Simulation summary

Sc<sub>2</sub>PdAl<sub>4</sub>Ge<sub>2</sub> (I4/mmm, no. 139)
functional: PET-OMat-S (machine-learned potential)
shear modulus (Hill average): 39.82 GPa
Young's modulus (Hill average): 104.0 GPa
elastic constant C11: 136.1 GPa
elastic constant C12: 52.04 GPa
elastic constant C13: 66.16 GPa
elastic constant C33: 172.5 GPa